Computed values

| formula | symmetry | system | theory | result |
|---|---|---|---|---|
| Sr2MgTeO6 | C2/m | vacancy on the magnesium sublattice, under the most favorable growth conditions for the defect | r2SCAN with HSE06 band edges | E_f(q = +2, EF = E_VBM) 2.21 eV; E_f(q = -1, EF = E_VBM) 4.54 eV; E_f(q = -2, EF = E_VBM) 5.84 eV |
| BaIrAuSb2 | P4/nmm | - | r2SCAN+rVV10 | unscreened Drude ħω_p 4.62 eV; lowest unscreened intraband plasma energy over electric-field directions 3.54 eV; lowest plasmon frequency 12.30 eV; solar absorptance of an opaque sample 47 %; luminous transmittance of a 10 nm thick film 38 %; energy width ΔE of the hyperbolic window 0.00 eV |